Calculated properties

magnesium nickel sulfide Mg4NiS5 (#164), anion: S by r2SCAN -> hydrolysis reaction energy ΔE for H2S generation -0.65 eV per H₂O